First-principles data

PET-OMat, harmonic, on a structure that the potential relaxed and DFT didn't predicts that Sn5C [R-3m] has a MLIP highest zone-center phonon frequency without the non-analytical correction of 1714 cm-1, a minimum phonon frequency over cell-doubling q-points with a machine-learned interatomic potential (negative values denote imaginary frequencies) of -69 cm-1 and a highest phonon frequency from a machine-learned interatomic potential of 1735 cm-1.